Calculated properties

When the (010) surface of Ba2SiO4 (space group P21/m) (8.5 Å thin film) is calculated with MACE-MPA-0 (machine-learned potential), the surface energy is 0.62 J/m².
When the (10-11) surface of TlMg7Zn6Te7Se7 (space group R3) is calculated with DFT (r2SCAN), the surface energy is 0.53 J/m².
When the (10-12) surface of CaMn2P2 (space group P-3m1) is calculated with DFT (r2SCAN), the surface energy is 1.08 J/m².
We ran DFT-PBEsol on the (105) surface of Sc3SiS2 (space group Immm) and found that its surface energy is 0.93 J/m².